Calculated properties

Task: estimate the PET-OMat-S (machine-learned potential) result for WMo2Ta3B6 (space group C2).
Answer: cell volume V 261.0 Å³ and number of atoms in the cell 24

Task: estimate the PET-OMAD-S (machine-learned potential) result for tetragonal InTlSe2 (space group I4/mcm).
Answer: unit-cell volume (Z = 4) 434.1 Å³ and volume per atom 27.13 Å³

Task: estimate the r2SCAN+SOC result for BiTi2 (space group I4/mmm).
Answer: unit cell volume (12 atoms) 245.0 Å³ and volume per atom 20.41 Å³

Task: estimate the r²SCAN result for OsAlO4 (space group Cmmm).
Answer: unit cell volume (12 atoms) 118.6 Å³

Q: What does LDA give for UAs (space group Fm-3m)?
A: The unit cell volume is 178.5 Å³, the number of formula units Z is 4 and the volume per atom is 22.31 Å³.

Q: What does PBE0 give for fcc Pb?
A: The unit cell volume is 123.4 Å³, the number of atoms in the cell is 4 and the volume per atom is 30.86 Å³.

Q: What does r2SCAN+rVV10 give for wurtzite InN (space group P63mc)?
A: The cell volume V is 62.12 Å³ and the number of formula units Z is 2.

Task: estimate the HSE06 result for Ca6Sc2O (space group Fm-3m).
Answer: cell volume V (Z = 4) 1130 Å³

Q: What does r²SCAN give for VMgO3 (space group Cmcm)?
A: The volume of the unit cell is 276.6 Å³, the number of formula units Z is 4 and the volume per atom is 13.83 Å³.

Task: estimate the r²SCAN result for LaAg2Ga2 (space group I4/mmm).
Answer: unit cell volume 210.6 Å³ and number of formula units Z 2

Task: estimate the PBEsol result for Al5N2P3 (space group R3m).
Answer: unit cell volume (hexagonal axes, 30 atoms) 483.2 Å³

Task: estimate the PBEsol+D3(BJ) result for gray As (space group R-3m).
Answer: unit cell volume (hexagonal axes, 6 atoms) 119.1 Å³